{"formula": "O4SrW", "sg": "P6222, hexagonal", "xc": "r²SCAN", "volume of the conventional unit cell (18 atoms) [Å³]": 366.8, "volume per atom [Å³]": 20.38}
{"formula": "LaNaO6Sn2", "sg": "Fm-3m, cubic", "xc": "r²SCAN", "unit cell volume (Z = 4) [Å³]": 524.3, "volume per atom [Å³]": 13.11}
{"formula": "rock-salt SSc", "sg": "Fm-3m, cubic", "xc": "LDA", "unit cell volume (8 atoms) [Å³]": 133.3}
{"formula": "Cr2Ge2Np", "sg": "I4/mmm, tetragonal", "xc": "GGA-PBEsol", "unit-cell volume [Å³]": 164.9, "number of formula units Z": 2}
{"formula": "As2Sb2Te3", "sg": "Pm, monoclinic", "xc": "r2SCAN+D3(BJ)", "unit cell volume (Z = 2) [Å³]": 403.7}
{"formula": "Pb2Pd3S2", "sg": "Cmcm, orthorhombic", "xc": "r²SCAN", "volume of the unit cell (Z = 4) [Å³]": 588.0}
{"formula": "NbO4Sc", "sg": "I41/a, tetragonal", "xc": "MACE-MPA-0 (machine-learned potential)", "cell volume V (24 atoms) [Å³]": 272.9, "volume per atom [Å³]": 11.37}
{"formula": "LuBi(BO3)2", "sg": "P312", "xc": "r²SCAN", "unit cell volume [Å³]": 122.1, "number of atoms in the cell": 10}
{"formula": "HeCs2SiF6", "sg": "P-3m1", "xc": "r2SCAN0", "unit cell volume [Å³]": 216.8, "number of formula units Z": 1}
{"formula": "MnO4Ra2", "sg": "Fmm2, orthorhombic", "xc": "r²SCAN", "unit cell volume [Å³]": 447.2, "number of formula units Z": 4}
{"formula": "Mo8Nb2Ta", "sg": "C2/m, monoclinic", "xc": "HSE06", "unit cell volume (22 atoms) [Å³]": 351.9, "volume per atom [Å³]": 16.00}
{"formula": "CoMo2", "sg": "I4/mcm, tetragonal", "xc": "LAK", "unit-cell volume [Å³]": 173.3, "number of atoms in the cell": 12}
{"formula": "F6MgNiRb2", "sg": "P4/mmm, tetragonal", "xc": "r2SCAN+U", "unit cell volume [Å³]": 134.6, "number of atoms in the cell": 10}
{"formula": "As2CrCsS7", "sg": "C2, monoclinic", "xc": "SevenNet-l3i5 (machine-learned potential)", "remark": "not the ground state", "unit cell volume [Å³]": 654.9, "number of formula units Z": 2}
{"formula": "Ge7Sn5", "sg": "P3, trigonal", "xc": "LDA", "volume of the conventional unit cell (12 atoms) [Å³]": 315.2, "volume per atom [Å³]": 26.27}
{"formula": "AlNbNi2", "sg": "P4/mmm, tetragonal", "xc": "AM05", "cell volume V (Z = 1) [Å³]": 50.71}